First-principles data

DFT-PBEsol run on Sc2YN3 (space group Cmcm) finished: formation energy = -1.93 eV/atom
r²SCAN+rVV10 run on SnSiTe3 (space group P-31m) finished: formation energy = -0.19 eV/atom
rev-vdW-DF2 run on In2B5N6P (space group R3m, no. 160) (remark: doubtful: it includes the strain energy of another functional's geometry) finished: formation energy = -0.15 eV/atom
SevenNet-l3i5 (machine-learned potential) run on In3SbAs2 (space group Imm2, no. 44) finished: formation energy = -0.19 eV/atom
r²SCAN+rVV10 run on C6H6ClO2PSn (space group P-1, no. 2) finished: formation energy = -0.49 eV/atom
DFT (r2SCAN) run on Zr2S3 (space group P-31c, no. 163) finished: formation energy = -1.82 eV/atom
WC run on AgLuF4 (space group P4/mmm, no. 123) finished: formation energy = -3.04 eV/atom
MACE-MPA-0 (machine-learned potential) run on Ce2O2S (space group P-3m1) finished: formation energy = -3.16 eV/atom; vs observed: formation enthalpy = -3.5168 eV/atom (hexagonal, 298 K)
DFT (r2SCAN) run on V3W6Mo2 (space group C2/m) finished: formation energy = -0.09 eV/atom
DFT (r2SCAN) run on Au3Pd3Nb2Mg4 (space group I4/mmm, no. 139) finished: formation energy = -0.48 eV/atom
DFT (r2SCAN) run on ZrBiAgS4 (space group Imma, no. 74) finished: formation energy = -0.97 eV/atom
r²SCAN+rVV10 run on Bi2AlSe4 (space group R-3m, no. 166) finished: formation energy = -0.45 eV/atom